DFT results

tetragonal strontium titanate, Na_i diffusion, 1+ charge state | HSE (remark: this method missed its lab check) | three-dimensional diffusion barrier: 0.95 eV